HSE (33% exact exchange) defect energies in mass action gives GaAs with dopant densities of 10^19 cm⁻³ for Be and 10^20.7 cm⁻³ for Sb after growth at 1000 °C with anion share 0.58 a log10 of the p-type carrier density in 1/cm³ of 19.00, a log10 of the compensating charge concentration in cm⁻³ of 16.46, a log₁₀ solid solubility (cm⁻³) of 20.36 and a μ − μ_sat of -0.248 eV.
r²SCAN predicts that zirconium diselenide (Fd3̄m) (spin-unpolarized) has a calculated E_gap of 0.3 eV. When ZrSe2 (phase not stated) is measured, the band gap is 1.2 eV (single crystal, 298 K, indirect, E perpendicular to c, optical transmission).
r2SCAN+rVV10 gives Ta₃Ga₂ (P4/mbm) a flat-surface solar absorptance of 46 %, a plasmonic FOM (−Re ε/Im ε) at 633 nm of 0.00, a reflectance at 633 nm of 50 %, a light transmittance τv of a layer of thickness 10 nm under daylight illumination of 26 % and a reflectance contrast between polarisations at 633 nm of 3 points.
PBE with independent particles and HSE06's gap, at 589 nm gives HoBiCd2O6 (R3) (gap: HSE06, wavelength: 589, thickness: 500) (remark: 4f levels left out) a n at 589 nm (for ħω < direct Eg) of 2.25 and a birefringence at 589 nm (if below the direct band gap) of 0.050.